1. Yb-Au-Sn compound Yb2Au3Sn2 [R-3m, #166]: r²SCAN 400–700 nm absorption cross section per volume of a sphere in water in the small-particle limit 17 μm²/μm³, 700–1350 nm absorption cross section per volume of a sphere in water in the small-particle limit 4.8 μm²/μm³
2. Nb-Zn-Al compound NbZnAl2 [I-4m2, #119]: r²SCAN 400–700 nm absorption cross section per volume of a sphere in water in the small-particle limit 9.5 μm²/μm³, 700–1350 nm absorption cross section per volume of a sphere in water in the small-particle limit 7.1 μm²/μm³
3. TmNiGa4 [Cmcm]: r²SCAN 400–700 nm absorption cross section per volume of a sphere in water in the small-particle limit 11 μm²/μm³, 700–1350 nm absorption cross section per volume of a sphere in water in the small-particle limit 3.9 μm²/μm³
4. yttrium tin germanide Y5Sn2Ge2 [Cmce, #64]: r²SCAN 400–700 nm absorption cross section per volume of a sphere in water in the small-particle limit 17 μm²/μm³, 700–1350 nm absorption cross section per volume of a sphere in water in the small-particle limit 6.4 μm²/μm³
5. BaGe2Mg4Si [P4/mmm, #123]: r²SCAN 400–700 nm absorption cross section per volume of a sphere in water in the small-particle limit 7.6 μm²/μm³, 700–1350 nm absorption cross section per volume of a sphere in water in the small-particle limit 1.5 μm²/μm³
6. Li-Fe-Pt compound LiFePt6 [Fm-3m, #225]: r²SCAN 400–700 nm absorption cross section per volume of a sphere in water in the small-particle limit 11 μm²/μm³, 700–1350 nm absorption cross section per volume of a sphere in water in the small-particle limit 2.7 μm²/μm³
7. Mg-Pd-Au-Zn compound MgPdAuZn [Pmmm, #47]: r²SCAN 400–700 nm absorption cross section per volume of a sphere in water in the small-particle limit 29 μm²/μm³, 700–1350 nm absorption cross section per volume of a sphere in water in the small-particle limit 2.0 μm²/μm³
8. Zr4BS3 [Cmmm]: r²SCAN 400–700 nm absorption cross section per volume of a sphere in water in the small-particle limit 22 μm²/μm³, 700–1350 nm absorption cross section per volume of a sphere in water in the small-particle limit 5.4 μm²/μm³
9. Co-In-Sn compound Co3InSn2 [P6/mmm, #191]: r²SCAN 400–700 nm absorption cross section per volume of a sphere in water in the small-particle limit 14 μm²/μm³, 700–1350 nm absorption cross section per volume of a sphere in water in the small-particle limit 4.7 μm²/μm³
10. copper gallium germanide Cu12GaGe3 [P4/mmm, #123]: r²SCAN 400–700 nm absorption cross section per volume of a sphere in water in the small-particle limit 27 μm²/μm³, 700–1350 nm absorption cross section per volume of a sphere in water in the small-particle limit 1.7 μm²/μm³
11. LaRuGe [I4/mmm]: r²SCAN 400–700 nm absorption cross section per volume of a sphere in water in the small-particle limit 13 μm²/μm³, 700–1350 nm absorption cross section per volume of a sphere in water in the small-particle limit 3.6 μm²/μm³
12. TiCuAg [P4/nmm]: r²SCAN 400–700 nm absorption cross section per volume of a sphere in water in the small-particle limit 17 μm²/μm³, 700–1350 nm absorption cross section per volume of a sphere in water in the small-particle limit 3.8 μm²/μm³
13. ordered Cu3Ga0.75Al0.25 [P4/mmm, #123]: r²SCAN 400–700 nm absorption cross section per volume of a sphere in water in the small-particle limit 24 μm²/μm³, 700–1350 nm absorption cross section per volume of a sphere in water in the small-particle limit 1.6 μm²/μm³
14. strontium iridium silicide Sr2Ir2Si [C2/c, #15]: r²SCAN 400–700 nm absorption cross section per volume of a sphere in water in the small-particle limit 14 μm²/μm³, 700–1350 nm absorption cross section per volume of a sphere in water in the small-particle limit 5.7 μm²/μm³
15. La2TiPt3Si4 [P-4m2]: r²SCAN 400–700 nm absorption cross section per volume of a sphere in water in the small-particle limit 17 μm²/μm³, 700–1350 nm absorption cross section per volume of a sphere in water in the small-particle limit 5.5 μm²/μm³
16. Ca-La-Mg-Ag compound CaLaMg2Ag4 [R-3m, #166]: r²SCAN 400–700 nm absorption cross section per volume of a sphere in water in the small-particle limit 38 μm²/μm³, 700–1350 nm absorption cross section per volume of a sphere in water in the small-particle limit 4.3 μm²/μm³